| Crystal | Space group | Method | Result |
|---|---|---|---|
| tetragonal Ca<sub>2</sub>InBiN | P4/mmm | DFT (r2SCAN) | field gradient Vzz (Ca) -7.54 ×10²¹ V/m²; field gradient's asymmetry (Ca) 0.01; quadrupole coupling size (Ca) 7.44 MHz; highest NQR line (Ca) 1.59 MHz; field gradient Vzz (In) -15.7 ×10²¹ V/m²; field gradient's asymmetry (In) 0.00 |
| Ca2NiIrSn4 | Amm2 | DFT (r2SCAN) | field gradient Vzz (Ni) 2.54 ×10²¹ V/m²; field gradient's asymmetry (Ni) 0.16; quadrupole coupling size (Ni) 9.95 MHz; highest NQR line (Ni) 5.00 MHz |
| orthorhombic V<sub>5</sub>Ru<sub>6</sub>Zn | Cmmm | DFT (r2SCAN) | field gradient Vzz (Zn) 0.46 ×10²¹ V/m²; field gradient's asymmetry (Zn) 0.91; quadrupole coupling size (Zn) 1.35 MHz; highest NQR line (Zn) 0.363 MHz |
| monoclinic Bi<sub>2</sub>Te<sub>2</sub>S | P2<sub>1</sub>/m | r2SCAN+rVV10 | field gradient Vzz (S) -6.19 ×10²¹ V/m²; field gradient's asymmetry (S) 0.40; quadrupole coupling size (S) 10.4 MHz; highest NQR line (S) 5.33 MHz |
| rhombohedral Hf<sub>2</sub>Ir<sub>3</sub>In<sub>2</sub> | R-3m | DFT (r2SCAN) | field gradient Vzz (Hf) 23.4 ×10²¹ V/m²; field gradient's asymmetry (Hf) 0.00; quadrupole coupling size (Hf) 1904 MHz; highest NQR line (Hf) 408 MHz; field gradient Vzz (In) -9.44 ×10²¹ V/m²; field gradient's asymmetry (In) 0.00 |
| hexagonal CsV<sub>3</sub>O<sub>6</sub>(SeO<sub>3</sub>)<sub>2</sub> | P6<sub>3</sub> | DFT (r2SCAN) | field gradient Vzz (Cs) -0.122 ×10²¹ V/m²; field gradient's asymmetry (Cs) 0.00; quadrupole coupling size (Cs) 0.010 MHz; highest NQR line (Cs) 0.002 MHz; field gradient Vzz (V) -6.42 ×10²¹ V/m²; field gradient's asymmetry (V) 0.62 |
| hexagonal Fe<sub>3</sub>(BO<sub>3</sub>)F<sub>3</sub> | P6<sub>3</sub>/m | r2SCAN+U | field gradient Vzz (Fe) 15.6 ×10²¹ V/m²; field gradient's asymmetry (Fe) 0.36; field gradient Vzz (B) 2.75 ×10²¹ V/m²; field gradient's asymmetry (B) 0.00; quadrupole coupling size (B) 2.70 MHz; highest NQR line (B) 1.35 MHz |
| Sr2CrOsO6 | R-3 | r2SCAN+U | field gradient Vzz (Sr) 1.37 ×10²¹ V/m²; field gradient's asymmetry (Sr) 0.00; quadrupole coupling size (Sr) 10.1 MHz; highest NQR line (Sr) 1.68 MHz; field gradient Vzz (Cr) 0.099 ×10²¹ V/m²; field gradient's asymmetry (Cr) 0.00 |